DFT results

- monoclinic CdBaTl2F6 (No. 14): r2SCAN ΔE_hull 67 meV per atom, cohesive energy E_c 3.95 eV/atom, density 6.49 g cm⁻³, formation energy with SOC -2.656 eV/atom
- orthorhombic PdLa2O4 (No. 64): r2SCAN ΔE_hull 24 meV per atom, cohesive energy E_c 6.17 eV/atom, density 7.04 g cm⁻³ [expt.: PdLa2O4 (I4/mmm): density = 7.177 g/cm³ (powder, X-ray)]